Calculated properties

Formula & Space group & Case & Functional & Result \\
\hline
vanadium antimonate & P2$_1$/c, no. 14 & at a temperature of 600 K & DFT (r2SCAN) & lattice thermal conductivity κ$_L$ of an individual 100 nm crystallite along the a axis 7.8 W/mK; b-axis κ$_{ph}$ within one 100 nm crystallite 7.7 W/mK; lattice contribution to the thermal conductivity along c within one grain of size 100 nm 9.6 W/mK \\
ilmenite ferrous titanate & - & - & DFT (r2SCAN) & elastic constant C$_{33}$ 259 GPa; elastic constant C$_{44}$ 54.8 GPa; elastic constant C$_{66}$ 89.4 GPa \\
Ta3Al2C & P4132 & - & DFT (r2SCAN) & V/N 14.7 A^3/atom \\
PdCo$_4$Sc & F$\bar{4}$3m, no. 216 & - & DFT (r2SCAN) & net magnetization 1.12 μ_B/atom \\